Simulation summary

Calculations on NaLiAu2Se2 (space group P4mm, #99) with WC yield a unit-cell volume of 120.9 Å³, a number of formula units Z of 1 and a volume per atom of 20.16 Å³.

With r²SCAN, we obtain for double perovskite barium ytterbium niobate a unit-cell volume (Z = 4) of 592.8 Å³.

Calculations on Ca2IrZn3 (space group R-3m) with r2SCAN+rVV10 yield a unit-cell volume (hexagonal axes, Z = 3) of 326.3 Å³.

Calculations on Na2AgPaCl8 (space group P2/m, #10) with r2SCAN+rVV10 yield a unit-cell volume of 329.2 Å³, a number of atoms in the cell of 12 and a volume per atom of 27.43 Å³.

With r²SCAN, we obtain for Tl3BiSe3 (space group R3m, #160) a unit-cell volume (hexagonal axes) of 673.1 Å³, a number of atoms in the cell of 21 and a volume per atom of 32.05 Å³.

Calculations on CsNiP3O9 (space group R3, #146) with MACE-MPA-0 (machine-learned potential) yield a unit-cell volume (hexagonal axes) of 696.2 Å³ and a number of atoms in the cell of 42.

Calculations on Ti3Si2 (space group P4/mbm) with PBEsol yield a unit-cell volume of 148.3 Å³ and a number of atoms in the cell of 10.

Calculations on BaTiSeS2 (space group C222_1, #20) with r²SCAN yield a unit-cell volume of 488.2 Å³, a number of atoms in the cell of 20 and a volume per atom of 24.41 Å³.

Calculations on Y2NiMg (space group P4/mmm, #123) with LDA yield a unit-cell volume (4 atoms) of 87.49 Å³.

With MACE-MPA-0+D3(BJ) (machine-learned potential), we obtain for CdZn3STe3 (space group Cm, #8) a unit-cell volume of 444.0 Å³ and a number of formula units Z of 2.

With r²SCAN, we obtain for ordered K0.5Cs0.5LiS (space group P4mm, #99) a unit-cell volume (6 atoms) of 146.8 Å³.

Calculations on VOCl (space group Pmmn) with PBE+D3(BJ) yield a unit-cell volume of 96.77 Å³, a number of atoms in the cell of 6 and a volume per atom of 16.13 Å³.